Simulation summary

crystal & symmetry & system & theory & calculated min. direct gap [eV] \\
\hline
Sr$_{5}$N$_{2}$Se$_{2}$ & C2/m & biaxially strained by +3% in the (001) plane & HLE17 & 1.656 \\
CaCsP & P4/nmm & - & HSE06 hybrid DFT & 2.651 \\
Zn$_{4}$BeS$_{3}$Te$_{2}$ & R3m & - & HSE06 hybrid DFT & 1.393 \\
C2N2S3 & Pnma & - & HSE06+D3 & 3.998 \\